Task: estimate the r²SCANh result for GaInMgO₄ (R3m).
Answer: static permittivity 9.1

Q: What does r2SCAN give for Pb₃BaO₄ (I4mm) (uniaxial strain ε = -0.75% along [100])?
A: The static permittivity is 15.7.